First-principles data

With r²SCAN-L, we obtain for ZnTa<sub>3</sub>B<sub>8</sub> (P6/mmm, hexagonal) a cell volume (Z = 1) of 112.0 Å³.